Computed values

F4 N2 V1 [P-1] / HSE06+D3(BJ) / volume of the unit cell 110.5 Å³ / number of atoms in the cell 7
Ge4 Ni4 Ti3 [Immm] / DFT-PBEsol / volume of the unit cell (Z = 2) 297.8 Å³
Hf2 Pd1 Si2 [C2/m] / DFT-PBEsol / volume of the unit cell 327.7 Å³ / number of atoms in the cell 20
Cd1 Pb4 Se6 Sn1 [P-3m1] / PET-MAD-S 1.6 (machine-learned potential) / volume of the unit cell 336.5 Å³ / number of formula units Z 1